## ordered Al0.4Ga0.6P in I-4m2, no. 119
GFN1-xTB (tight binding) results
unit cell volume: 440.7 Å³
number of atoms in the cell: 20
volume per atom: 22.03 Å³